DFT results

With r2SCAN+rVV10, we obtain for a ScSi(001) (Cmcm)/LiF(100) (Fm-3m) junction (remark: this method failed a lab check: work of separation) a separation work of 0.432 J/m².
Calculations on a RbH(110) (Fm-3m)/Bi2O2Te(103) (I4/mmm) junction with r2SCAN+rVV10 yield a separation work of 0.69 J/m², a shortest film–substrate distance of 1.97 Å and an interface dipole of -2.70 eV.
With r2SCAN+rVV10, we obtain for Fm-3m Al(100) on Fd-3m CoAl2O4(100), fit 2 (remark: this method failed a lab check: work of separation) a separation work of 2.13 J/m².
With r2SCAN+rVV10, we obtain for a HfO2(111) (Fm-3m)/NbBO4(100) (I41/amd) junction a separation work of 1.80 J/m², a shortest film–substrate distance of 1.89 Å and an interface dipole of -0.81 eV.
Calculations on a ScF3(100) (Pm-3m)/Cu2HgGeS4(001) (I-42m) junction with r2SCAN+rVV10 yield a separation work of 0.39 J/m², a shortest film–substrate distance of 2.29 Å and an interface dipole of 0.33 eV.
Calculations on BaF2(111) (fluorite structure) with a Pt(001) overlayer with r2SCAN+rVV10 (remark: this method failed a lab check: a work of adhesion's change between two substrates) yield an ideal work of separation (W_sep) of 0.62 J/m², an effective work of adhesion min(W_sep, 2γ_metal) of 0.62 J/m² and a Young–Dupré contact angle of 139 °.
Calculations on a HoTl(100) (Pm-3m)/FeCo(110) (Pm-3m) junction with r2SCAN+rVV10 yield a separation work of 3.50 J/m², a shortest film–substrate distance of 2.56 Å and a Φ(HoTl) − Φ(FeCo) of -1.52 eV.
Calculations on P-6m2 InSe(0001) on P21/m Zn3Mo2O9(001) with r2SCAN+rVV10 yield a separation work of 0.340 J/m², a shortest film–substrate distance of 2.81 Å and an interface dipole of -0.618 eV.
With r2SCAN+rVV10, we obtain for Fd-3m LaPt2(111) on P-3m1 BaMg2Bi2(0001) (remark: this method failed a lab check: work of separation) a separation work of 1.98 J/m².
With r2SCAN+rVV10, we obtain for Pnma Co2Si(001) on P63/m Ca5P3O12F(10-11) (remark: this method failed a lab check: work of separation) a separation work of 0.81 J/m².
With r2SCAN+rVV10, we obtain for a PtSi(100) (Pnma)/4H SiC(0001)A junction (remark: this method failed a lab check: work of separation) a separation work of 4.41 J/m².
With r2SCAN+rVV10, we obtain for Ia-3 La2O3(110) on Fm-3m BaS(100) a separation work of 0.63 J/m², a shortest film–substrate distance of 2.64 Å and an interface dipole of -0.75 eV.